Calculated properties

DFT-r2SCAN run on La2Ta3O8S2 (Pnnm, orthorhombic) finished: shear modulus G = 70.1 GPa, Young's modulus = 182 GPa, Poisson's coefficient ν = 0.30, density ρ = 7.51 g/cc, K = 145 GPa, universal anisotropic index = 0.55
r2SCAN+rVV10 run on tetragonal SnO2(100) with a rhombohedral BiFeO3(11-20) overlayer, lattice match 2 finished: ideal work of separation = 2.10 J m⁻², shortest interatomic distance across the interface = 1.90 Å, interface dipole barrier = -1.70 eV